Simulation summary

* Ca3Pd3Ag (Cmcm, #63): r²SCAN real relative permittivity (n² − k²) at 633 nm -4.3, imaginary part of the dielectric function at 633 nm 11
* Ti2V3C5 (C2/m, #12): r²SCAN with the coupling to phonons γ (r2SCAN, with SOC correction if any) 14.37 mJ/(mol K²)
* TlCu2PdBr8 (P2/m): r²SCAN+rVV10 minimum Cu–Br interatomic distance 2.44 angstrom, minimum Pd–Br interatomic distance 2.48 angstrom, minimum Tl–Br interatomic distance 2.75 angstrom
* Pd4P (I4_1/a, #88): r²SCAN Fermi-level DOS projected onto Pd 4d orbitals (per eV per Pd atom) 0.29, Fermi-level DOS projected onto P 3p orbitals (per eV per P atom) 0.38
* AgPb4O4Cl (P4/n, #85): r²SCAN+rVV10 shifted to the HSE06 gap long-wavelength index of refraction 2.30, electronic dielectric constant 5.28, real refractive index (589 nm) 2.43, zero-frequency electronic birefringence Δn(0) 0.029, birefringence value (Δn) at λ = 589 nm 0.032, constringence 13
* DyCo4B (P6/mmm, #191): r²SCAN product of resistivity and electron mean free path along the least favourable axis 17.7 ×10⁻¹⁶ Ω m², spin polarization P of the electric current 42 %
* CsCaCuH4 (P2_1/m, #11): r²SCAN E_hull 0.0 meV atom⁻¹, cohesive energy of the solid 2.71 eV atom⁻¹, crystal density 3.49 g/cc
* RbScO2 (P6_3/mmc, #194): r²SCAN calculated smallest valence-to-conduction band separation at the same k-point 4.47 eV
* CuSe2Br (P2_1/c, #14): r²SCAN+rVV10 square root of the a-axis mean-square displacement of Br at 298 K 0.133 angstrom, root mean square displacement (RMSD) of Br along the crystallographic b axis at 298 K 0.168 angstrom, rms displacement of Br along c at 298 K 0.140 angstrom
* Cs3NaPu2Br9 (P-3m1, #164): r²SCAN+rVV10 formation energy per atom -2.0 eV atom⁻¹
* cesium cobalt trichloride (P6_3/mmc, #194): r²SCAN+U+rVV10 phonon free energy F_ph(50 K) 25 meV atom⁻¹, phonon free energy F_ph(100 K) 20 meV atom⁻¹, phonon free energy F_ph(200 K) -4 meV atom⁻¹, phonon free energy F_ph(298 K) -40 meV atom⁻¹, phonon free energy F_ph(600 K) -191 meV atom⁻¹, phonon free energy F_ph(1000 K) -452 meV atom⁻¹
* NaTcCl5 (C2/c, #15): HSE calculated smallest valence-to-conduction band separation at the same k-point 2.48 eV
* MnInCrS4 (Imma, #74): r²SCAN occupied Cr 3d band center relative to the valence band maximum -2.09 eV, 3p-projected electron count per S site in the occupied bands 4.8, occupied S 3p band center relative to the valence band maximum -2.71 eV
* Mg4In5Sn2 (P2/m, #10): r²SCAN shear modulus 14.2 GPa, E 38.5 GPa, Poisson's coefficient ν 0.36, crystal density 5.69 g/cc, incompressibility K 44.6 GPa, universal anisotropy 0.84
* SrPtSb (P6_3/mmc, #194): r²SCAN+rVV10 V_zz at the Sb nucleus -6.96 ×10²¹ V/m², (V_xx − V_yy)/V_zz at the Sb site 0.00, Sb quadrupolar coupling constant C_Q (absolute value) 91.3 MHz, highest Sb NQR frequency 27.4 MHz
* Fm-3m Ar(100) on Fm-3m LiF(100): r²SCAN+rVV10 W_sep 0.0919 J m-2, shortest nearest-neighbour distance across the interface 3.65 angstrom, interface dipole (ID) 0.0531 eV
* TlCrOsO6 (P312, #149), 189Os Mössbauer effect: r²SCAN Os Mössbauer isomer shift with respect to the ¹⁸⁹Ir source -0.79 mm/s
* TaNb2VTe8 (P-3m1, #164), (0001) face: r²SCAN surface energy γ 0.1 J m-2
* Bi3CrO7 (C2221): r²SCAN+U formation energy per atom -1.5 eV atom⁻¹
* ZrTi2Ir3 (P4/mmm, #123): r²SCAN V/N 16 Å³/atom
* Cs4PbO3 (P2_1, #4), (001) face, terminated by O over Cs, from the bulk band edges: HSE E_vac − E_CBM 0.0 eV
* V3Fe4Al (Pmmm): r²SCAN + SOC total spin magnetisation (μ₀M_spin) 0.43 T
* strontium thioaluminate (Fddd, #70), substitutional N on the S site (NS), Wyckoff site 32h, x = 0.01, y = 0.35, z = 0.5: HSE (0/-) level relative to the valence band maximum 1.45 eV, (0/-) level's depth below the conduction band minimum 3.36 eV
* silver hexafluoroantimonate(V) (Ia-3, #206), interstitial H (H(i)): DD-RSH-CAM (+/-) level relative to the valence band maximum 5.48 eV, (+/-) level's depth below the conduction band minimum 1.86 eV
* MgSnGeBr6 (P42nm): r²SCAN+rVV10 5s-projected electron count per Sn site in the occupied bands 2.0, occupied Sn 5s band center relative to the valence band maximum -5.11 eV, 5p-projected electron count per Sn site in the occupied bands 1.4, 4s-projected electron count per Ge site in the occupied bands 2.0, occupied Ge 4s band center relative to the valence band maximum -6.61 eV, 4p-projected electron count per Ge site in the occupied bands 1.6
* HfTa3Mn8 (P3m1, #156): r²SCAN + SOC total spin magnetisation (μ₀M_spin) 0.35 T
* Na2LiMnF6 (P2_1/c, #14): r²SCAN+U CBM effective mass 29.00 mₑ
* lead zirconium oxide (Imma, #74): r²SCAN crystal density 8.13 g/cc, decomposition energy ΔE_d (compound minus competing phases) 47 meV atom⁻¹, cohesive energy of the solid 6.10 eV atom⁻¹ [expt.: PbZrO3 (Pbam): density = 8.3 g/cm³]
* marcasite iron disulphide, at T = 600 K: r²SCAN ω at 50% κ_ph accumulation 191 cm-1, ω at 90% κ_ph accumulation 297 cm-1
* In2TeSe4 (I4/m), Ni on Te's site: HSE (remark: further charges may be stable) (0/-) level relative to the valence band maximum 1.41 eV, (0/-) level's depth below the conduction band minimum 0.64 eV
* Nb4SnC2P (P-6m2, #187), (11-20) face, 4.9 Å thick film: HSE D(E) averaged from about 0.2 eV below to about 0.2 eV above E_F 0.404 states/eV per atom
* Sr2Au7Ga2 (C2/m): r²SCAN 5d-projected electron count per Au site in the occupied bands 9.7, occupied Au 5d band center relative to the Fermi level -4.70 eV, 4s-projected electron count per Ga site in the occupied bands 1.5, occupied Ga 4s band center relative to the Fermi level -6.63 eV, 4p-projected electron count per Ga site in the occupied bands 2.6, occupied Ga 4p band center relative to the Fermi level -3.48 eV